Calculated properties

Compound; Symmetry; Case; Method; Result
InCu; P63/mmc; under an applied pressure of 5 GPa; HSE06; frequency of the lowest Γ-point optical mode (negative values denote imaginary frequencies) 107.1 cm⁻¹
hexagonal diamond Si; P63/mmc; uniaxial strain ∥ [0001]: +1%, transverse dimensions constant; GFN1-xTB (tight binding); frequency of the lowest Γ-point optical mode (negative values denote imaginary frequencies) 93.15 cm⁻¹
ZrTaRu2; Fm-3m; -; HISS; frequency of the lowest Γ-point optical mode (negative values denote imaginary frequencies) 154.8 cm⁻¹
KAuH2; Immm; -; HSE06; frequency of the lowest Γ-point optical mode (negative values denote imaginary frequencies) -50.75 cm⁻¹
Lu2PdAg; P4/mmm; -; PET-OMat-S (machine-learned potential); frequency of the lowest Γ-point optical mode (negative values denote imaginary frequencies) 66.25 cm⁻¹
zircon-type ScVO4; -; -; PBEsol; "frequency of the lowest Γ-point optical mode (negative values denote imaginary frequencies) 100.1 cm⁻¹; relative permittivity ε_r (electronic contribution, averaged over directions) 5.097; mean long-wavelength refractive index 2.258; birefringence Δn (n_e − n_o) 0.205"
Sb2S2Te; R3m; -; r2SCAN+rVV10; frequency of the lowest Γ-point optical mode (negative values denote imaginary frequencies) 35.12 cm⁻¹
TaAlCo4; F-43m; -; r²SCAN; frequency of the lowest Γ-point optical mode (negative values denote imaginary frequencies) 41.49 cm⁻¹